Calculated properties

formula; symmetry; functional; conventional cell volume [Å³]; number of formula units Z
TiGe2; No. 139; r²SCAN; 96.37; 2